Computed values

At the DFT-PBE level, B2 Ho1 Re1 in Pnma shows a cell volume of 201.3 Å³ and a number of atoms in the cell of 16. At the SevenNet-l3i5 (machine-learned potential) level, ZrYAg6 in R-3m shows a cell volume (hexagonal axes, 24 atoms) of 477.7 Å³. At the DFT-r2SCAN level, Al2 Pt3 Sr3 in Pnma shows a cell volume (Z = 4) of 778.9 Å³. At the DFT-r2SCAN level, Fe1 La1 N2 in P3$_{1}$21 shows a cell volume (Z = 3) of 177.1 Å³. According to MACE-MPA-0 (machine-learned potential), Al1 As3 B3 N1 in Amm2 has a cell volume of 214.6 Å³ and a number of atoms in the cell of 16. According to r2SCAN+rVV10, zinc-blende CdS in F$\bar{4}$3m has a cell volume of 200.1 Å³ and a number of atoms in the cell of 8. According to MACE-MPA-0 (machine-learned potential), In3B2P3As2 in Imm2 has a cell volume (20 atoms) of 419.0 Å³. At the PET-OMAD-S (machine-learned potential) level, In3 La1 Se6 Y2 in C2/m shows a cell volume (Z = 2) of 676.6 Å³. At the r2SCAN+rVV10 level, In1 Mg1 Pd1 Sb3 in P3m1 shows a cell volume (Z = 3) of 489.2 Å³ and a volume per atom of 27.18 Å³. At the r2SCAN+rVV10 level, As1 O8 Sc2 V1 in I$\bar{4}$m2 shows a cell volume of 276.7 Å³, a number of formula units Z of 2 and a volume per atom of 11.53 Å³. According to r2SCAN+D3(BJ), antimonselite (Sb$_{2}$Se$_{3}$) has a cell volume (20 atoms) of 551.7 Å³. At the DFT-PBEsol level, Ge4 Mn1 Rh2 in P4/mmm shows a cell volume (7 atoms) of 102.4 Å³. According to r2SCAN+rVV10, Al2 Si1 Te1 in C2/m has a cell volume (16 atoms) of 412.8 Å³. At the DFT-PBEsol level, wurtz-stannite Ag$_{2}$CdGeS$_{4}$ shows a cell volume (16 atoms) of 356.1 Å³. According to SevenNet-l3i5 (machine-learned potential), La1 O4 Pt1 in P$\bar{1}$ has a cell volume (Z = 1) of 87.73 Å³. According to DFT-PBEsol, GaAl2Sb3 in P3m1 has a cell volume of 174.6 Å³, a number of formula units Z of 1 and a volume per atom of 29.10 Å³.